Computed values

orthorhombic As2Se5 (space group Fdd2, No. 43) was studied in r2SCAN+rVV10, where its formation energy equals 0.0 eV/atom.